First-principles data

With HSE06 hybrid DFT, we obtain for Mg on Ti's site next to Mg on Ti's site in rutile TiO2 [P42/mnm] (remark: sensitive to the host's soft mode; the host may rearrange around Mg_Ti–Mg_Ti(0); Mg_Ti–Mg_Ti(-4) may not be converged) an ε(0/4-) − Ev of 0.64 eV and an Ec − ε(0/4-) of 2.74 eV. Calculations on a Cd self-interstitial in ordered Cd0.5Zn0.5Se [I-42d, #122] with r2SCAN+rVV10 with HSE06 band edges (remark: further charges may be stable) yield an ε(2+/+) − Ev of 1.69 eV and an Ec − ε(2+/+) of 0.21 eV. Calculations on O vacancy in SrWO4 [P4/nbm] with DD-RSH-CAM yield an ε(2+/+) − Ev of 3.98 eV, an Ec − ε(2+/+) of 3.14 eV, an ε(+/0) − Ev of 4.65 eV, an Ec − ε(+/0) of 2.48 eV, an ε(0/-) − Ev of 6.40 eV and an Ec − ε(0/-) of 0.73 eV. Calculations on a Cd-on-Mg antisite in ordered Mg0.125Cd0.875O [P3m1, #156] with DD-RSH-CAM (remark: further charges may be stable) yield an ε(2+/0) − Ev of 0.04 eV and an Ec − ε(2+/0) of 2.17 eV. With r2SCAN+rVV10 with HSE06 band edges, we obtain for a F-for-Se substitution in ScInSe2 [R3m, #160] (3a (0, 0, 0.4)) (remark: further charges may be stable) an ε(+/-) − Ev of 0.09 eV and an Ec − ε(+/-) of 0.31 eV. Calculations on a vacancy on the Al sublattice in ordered AlAs0.5P0.5 [P-4m2, #115] with HSE06 hybrid DFT yield an ε(2-/3-) − Ev of 1.82 eV and an Ec − ε(2-/3-) of 0.10 eV. Calculations on a B-for-P substitution in ZB indium phosphide with DD-RSH-CAM (remark: further charges may be stable) yield an ε(-/2-) − Ev of 0.85 eV and an Ec − ε(-/2-) of 0.60 eV. Calculations on a N-for-S substitution in Cd5OS4 [I-4m2, #119] (Wyckoff 4f, x = 0, y = 0.5, z = 0.66) with r2SCAN with HSE06 band edges yield an ε(0/-) − Ev of 0.81 eV and an Ec − ε(0/-) of 0.93 eV. Calculations on Y on W's site in YWN3 [P21/m] with r2SCAN with HSE06 band edges (remark: further charges may be stable) yield an ε(2+/+) − Ev of 0.94 eV, an Ec − ε(2+/+) of 1.44 eV, an ε(+/3-) − Ev of 1.25 eV and an Ec − ε(+/3-) of 1.14 eV. With r2SCAN+rVV10 with HSE06 band edges, we obtain for interstitial Tl in TlDySe2 [R-3m] (remark: 4f levels left out) an ε(+/0) − Ev of 0.97 eV, an Ec − ε(+/0) of 0.73 eV, an ε(0/-) − Ev of 1.53 eV and an Ec − ε(0/-) of 0.17 eV. Calculations on a N-for-O substitution in alpha-spodumene (LiAlSi2O6) (crystallographic site 8f, atomic coordinates (0.11, 0.42, 0.14)) with r2SCAN with HSE06 band edges (remark: further charges may be stable) yield an ε(0/-) − Ev of 2.83 eV and an Ec − ε(0/-) of 4.71 eV. Calculations on the Mg-Si pair (Mg_Hf–Si_Hf) in ordered Hf0.5Zr0.5O2 [Pc, #7] (ordered alloy) with r2SCAN meta-GGA (remark: some electrons of Mg_Hf–Si_Hf(-4) may be the host's own; Mg_Hf–Si_Hf(-4) may not be converged) yield an ε(2-/4-) − Ev of 4.47 eV.